Calculated properties

Within r2SCAN+U+rVV10, cesium iron iodide (Cs$_{3}$FeI$_{5}$) in Cmmm, No. 65 is found to have a volume of the unit cell (36 atoms) of 1608 Å³.
Within SevenNet-l3i5 (machine-learned potential), pyrochlore Lu$_{2}$Hf$_{2}$O$_{7}$ in Fd$\bar{3}$m, No. 227 is found to have a volume of the unit cell of 1119 Å³ and a number of atoms in the cell of 88.
Within MACE-MPA-0 (machine-learned potential), sodium lanthanum hafnium oxide (NaLaHf$_{2}$O$_{6}$) in Amm2, No. 38 is found to have a volume of the unit cell of 278.9 Å³, a number of formula units Z of 2 and a volume per atom of 13.95 Å³.
Within r2SCAN+U+rVV10, VSiF$_{7}$ in P$\bar{1}$, No. 2 is found to have a volume of the unit cell of 490.3 Å³ and a number of formula units Z of 4.
Be2GeSiAs4 in I-4 was studied in GGA-PBEsol, where its volume of the unit cell equals 308.6 Å³ and its number of atoms in the cell equals 16.
hafnium vanadium nitride (Hf$_{3}$V$_{2}$N$_{5}$) in Immm, No. 71 was studied in GGA-PBE, where its volume of the unit cell (20 atoms) equals 216.8 Å³ and its volume per atom equals 10.84 Å³.
Within r²SCAN, sodium lutetium selenide (NaLuSe$_{2}$) in R$\bar{3}$m, No. 166 is found to have a volume of the unit cell (hexagonal axes) of 294.3 Å³, a number of formula units Z of 3 and a volume per atom of 24.53 Å³.
fcc Ir in Fm-3m was studied in GGA-PBEsol, where its volume of the unit cell equals 56.11 Å³ and its number of atoms in the cell equals 4.
Within HSE, lithium gallium oxide (LiGaO$_{2}$) in Pmc2$_{1}$, No. 26 is found to have a volume of the unit cell (8 atoms) of 85.36 Å³.
strontium magnesium bromide (SrMgBr$_{4}$) in P4/mmm, No. 123 was studied in GGA-PBE, where its volume of the unit cell (Z = 1) equals 183.1 Å³.
ZrTiCu$_{2}$ intermetallic in P4mm, No. 99 was studied in PET-OMat-S (machine-learned potential), where its volume of the unit cell equals 191.7 Å³ and its number of formula units Z equals 3.
Within GGA-PBEsol, TiWSi in I4mm is found to have a volume of the unit cell of 87.77 Å³ and a number of atoms in the cell of 6.
thallium neodymium yttrium telluride (Tl$_{3}$Nd$_{2}$YTe$_{6}$) in C2/m, No. 12 was studied in r2SCAN+rVV10, where its volume of the unit cell (Z = 2) equals 846.7 Å³.
potassium silver gold sulfide (K$_{2}$AgAuS$_{2}$) in C2/m, No. 12 was studied in HSE, where its volume of the unit cell equals 337.2 Å³, its number of atoms in the cell equals 12 and its volume per atom equals 28.10 Å³.
Ba$_{6}$MgAu intermetallic in I4/mmm, No. 139 was studied in r2SCAN+rVV10, where its volume of the unit cell (16 atoms) equals 780.7 Å³.
Y4Zn2Al in R-3m was studied in r²SCAN, where its volume of the unit cell (hexagonal axes) equals 527.3 Å³, its number of formula units Z equals 3 and its volume per atom equals 25.11 Å³.